Computed values

* Y2GeCl2 (space group R-3m): r²SCAN+D3(BJ) volume of the conventional unit cell (hexagonal axes) 393.4 Å³, number of atoms in the cell 15
* Fe6ZnSi (space group P-6m2): DFT (PBEsol) unit cell volume 88.92 Å³, number of formula units Z 1
* PbGe2 (space group P-3m1): DFT (PBE) cell volume V (6 atoms) 180.3 Å³, volume per atom 30.04 Å³
* Li2CdSiTe4 (space group I-42m): r²SCAN+rVV10 unit cell volume (Z = 2) 479.4 Å³
* TiCl2 (space group R3m): r²SCAN+rVV10 volume of the unit cell (hexagonal axes) 171.7 Å³, number of formula units Z 3
* CoAu2Cu (space group C2/m): SevenNet-0 (machine-learned potential) volume of the unit cell 121.7 Å³, number of atoms in the cell 8
* hexagonal La2O3: PBE+D3(BJ) cell volume (Z = 1) 81.10 Å³
* PbHg4S2Se3 (space group Imm2): r2SCAN meta-GGA volume of the conventional unit cell (20 atoms) 599.9 Å³, volume per atom 29.99 Å³
* SnSiO4 (space group Cmmm): rigid-ion Morse (force field) conventional cell volume 121.0 Å³, number of formula units Z 2
* Li5MgSnBi (space group R3m): DFT (PBE) unit cell volume (hexagonal axes, Z = 3) 465.8 Å³
* Fe4As3PTe4 (space group P1): r2SCAN meta-GGA conventional cell volume 211.2 Å³, number of formula units Z 1
* Ti2IrRh5 (space group I4/mmm): DFT (PBEsol) cell volume 220.3 Å³, number of formula units Z 2, volume per atom 13.77 Å³